Within DFT (PBEsol), CdHgAs2P2 (C222) (2 + 2 superlattice) is found to have a volume per atom of 23.4 Å3/atom.
Within r2SCAN meta-GGA, VRhPt (C2/m) is found to have a volume per atom of 14.1 Å3/atom.
SnSi2O6 (C222) was studied in MACE-MPA-0 (machine-learned potential), where its volume per atom equals 16.5 Å3/atom.
Within r²SCAN+SOC, Sc4Au4Cu3Ag (I4mm) is found to have a volume per atom of 17.0 Å3/atom.
Within SevenNet-0 (machine-learned potential), Sr3Ga2O6 (I4/mmm) is found to have a volume per atom of 14.1 Å3/atom.
CuBSeS (P-4) (2 + 2 superlattice) was studied in HSE06 hybrid DFT, where its volume per atom equals 15.5 Å3/atom.
Ca6In2NS (Fm-3m) was studied in r²SCAN+rVV10, where its volume per atom equals 26.7 Å3/atom.
Within HSE06 hybrid DFT, Hf2Zr2C3O (R-3m) (at 10 GPa) is found to have a volume per atom of 12.0 Å3/atom.
Within r2SCAN meta-GGA, the Ta-Ni-Sn compound Ta6NiSn2 (P-62m) is found to have a volume per atom of 18.0 Å3/atom.
Sc2Te (P63mc) was studied in r2SCAN meta-GGA, where its volume per atom equals 26.4 Å3/atom.
Within r2SCAN meta-GGA, the Ta-W-Mn compound Ta5WMn4 (P4/mmm) is found to have a volume per atom of 14.7 Å3/atom.
the La-Pt-In compound La3Pt3In8 (C2/m) was studied in r2SCAN meta-GGA, where its volume per atom equals 23.8 Å3/atom.
RbHgCdBr5 (rubidium mercury cadmium bromide) (C2/c) was studied in r²SCAN+rVV10, where its volume per atom equals 33.6 Å3/atom.
PbNbVO6 (lead niobium vanadium oxide) (P3) was studied in r2SCAN meta-GGA, where its volume per atom equals 13.7 Å3/atom.
Within PET-OMAD-S (machine-learned potential), SnPtS2Te2 (Imm2) (-1% uniaxial strain along [010]) is found to have a volume per atom of 25.3 Å3/atom.
LaInGeN2O2 (P3m1) was studied in HSE06 hybrid DFT, where its volume per atom equals 16.2 Å3/atom.